DFT results

With r2SCAN, we obtain for CaCu3Zn2 in P6/mmm a permittivity at 633 nm (ε1) of -15 and a permittivity at 633 nm (ε2) of 6.2.

With r2SCAN, we obtain for Tl2Ga3P3S3 in Pm a mean electron mass of 0.14 m_e.

With r2SCAN, we obtain for Ba2ScO3Cl in P4/nmm a field gradient Vzz (Sc) of 4.40 ×10²¹ V/m², a field gradient's asymmetry (Sc) of 0.00, a quadrupole coupling size (Sc) of 23.4 MHz, a highest NQR line (Sc) of 5.01 MHz, a field gradient Vzz (Cl) of 1.44 ×10²¹ V/m² and a field gradient's asymmetry (Cl) of 0.00.

With LDA, we obtain for LiMg2ScTe4 in Fmm2 a calculated band gap of 1.99 eV.

With HSE06, we obtain for Na3CrN3 in Cmc2_1 a calculated band gap of 1.37 eV.

With r2SCAN, we obtain for V12AlSn2Sb in Pmmm a mean Bader basin volume (V) of 12.9 Å³, a mean Bader basin volume (Al) of 14.2 Å³, a mean Bader basin volume (Sn) of 22.0 Å³ and a mean Bader basin volume (Sb) of 23.0 Å³.

Calculations on KH2PO4 in P-1 with r2SCAN (remark: has imaginary modes; without LO-TO splitting) yield a top optical phonon of 2965 cm-1.

With r2SCAN, we obtain for MgCu8In3 in P3m1 a field gradient Vzz (Mg) of -0.52 ×10²¹ V/m², a field gradient's asymmetry (Mg) of 0.00, a quadrupole coupling size (Mg) of 2.52 MHz and a highest NQR line (Mg) of 0.757 MHz.

With r2SCAN+rVV10, we obtain for amorphous Ga53Zn33W14 oxide (remark: a learned potential made the glass) a density of 5.61 g/cm³.

With r2SCAN, we obtain for Zr4Ir2In5 in P2/m an interband ε2 (0.5 eV) of 56, an interband ε2 (0.75 eV) of 44, an interband ε2 (1 eV) of 40, an interband ε2 (1.25 eV) of 34, an interband ε2 (1.5 eV) of 29 and an interband ε2 (2 eV) of 22.

With LDA, we obtain for W2MoGeC4 in P3m1 (-1% biaxial strain in the (11-20) plane) a density of states within about 0.2 eV of the Fermi level of 0.536 states/eV per atom.

Calculations on Cs3LiFeO4 in Cc with HSE06 yield a calculated least direct gap of 2.68 eV.

Calculations on Cr(OH)3 in R-3 with r2SCAN+U yield a nearest neighbours (O–H) of 0.99 Å and a nearest neighbours (Cr–O) of 1.98 Å.

Calculations on holes in the valence band of TaMnCoAl in F-43m with HSE06 + SOC yield a highest power factor over relaxation time (300 K) of 15 ×10¹⁰ W/(m K² s), a highest power factor over relaxation time (600 K) of 51 ×10¹⁰ W/(m K² s) and a highest power factor over relaxation time (900 K) of 92 ×10¹⁰ W/(m K² s).

With r2SCAN, we obtain for Mn3FeAsP3 in Pm a plasma frequency of 1.53 eV, a rms Fermi velocity of 1.54 ×10⁵ m/s, a resistivity times mean free path of 36.8 ×10⁻¹⁶ Ω m², a lowest plasma frequency of 1.16 eV, a highest plasma frequency of 1.82 eV and a resistivity times mean free path along best axis of 27.1 ×10⁻¹⁶ Ω m².

With r2SCAN, we obtain for BaZnSb2 in I4/mmm an energy of formation of -0.74 eV/atom.

Calculations on CrZn3 in Cmcm with r2SCAN + SOC yield a magnetic anisotropy constant of 0.073 MJ/m³ and a magnetic anisotropy energy of 0.026 meV per magnetic atom.

Calculations on CaYRh2Zn in Imm2 with r2SCAN yield an elastic constant (C11) of 151 GPa, an elastic constant (C12) of 100 GPa, an elastic constant (C13) of 64.2 GPa, an elastic constant (C22) of 164 GPa, an elastic constant (C23) of 49.6 GPa and an elastic constant (C33) of 141 GPa.

With BEEF-vdW, we obtain for Co7Cu in Fm-3m a net moment of 1.47 μB/atom.

Calculations on Pd2PtAg2 in R-3m with r2SCAN yield a volume of 15.8 Å³/atom.

With r2SCAN, we obtain for Ba3SiO in Imma (at 4.5 GPa) a lattice constant a of 7.333 Å, a lattice constant b of 10.40 Å, a lattice constant c of 7.393 Å, a density of 5.372 g/cm³, a mean distance to the nearest neighbour of 2.751 Å and a shortest distance from O to its first shell of neighbours of 2.636 Å.

With r2SCAN+U, we obtain for β-Co2As2O7 in C2/m a quadrupole coupling size (As) of 119 MHz and a highest NQR line (As) of 59.6 MHz.

With r2SCAN+rVV10, we obtain for PbS in Pnma a density of 7.58 g/cm³. Measurements on PbS (galena, Fm-3m) find a density of 7.58 g/cm³ (specific gravity).

With r2SCAN, we obtain for CoIrGaAl in P4mm an electrons per atom (filled shells, Co 3d) of 8.0, a band centre from the Fermi level (filled shells, Co 3d) of -1.92 eV, an electrons per atom (filled shells, Ir 5d) of 8.1, a band centre from the Fermi level (filled shells, Ir 5d) of -3.54 eV, an electrons per atom (filled shells, Ga 4s) of 1.0 and a band centre from the Fermi level (filled shells, Ga 4s) of -8.22 eV.